First-principles data

compound, space group, method, energy above the hull (EAH) [meV atom⁻¹], atomization energy per atom [eV atom⁻¹], density of states at the Fermi level [per eV per atom], unenhanced Sommerfeld coefficient γ [mJ/(mol K²)], calculated density [g/cm3]
BaCaCuSi3, Fmmm, r2SCAN, 28, 4.18, 0.16, 2.22, 3.92
La3Ni8Ga, R3m, r2SCAN, 77, 4.59, 0.59, 16.8, 8.60